Simulation summary

Calculations on a random alloy of Ni0.875Mg0.125TiO3 [R-3] with r2SCAN+U yield a mixing enthalpy interaction parameter of -0.025 eV per shared site, a ρ of 4.92 g/cm^3 and a departure of the cell volume from Vegard's law (positive if larger) of 0.0 %.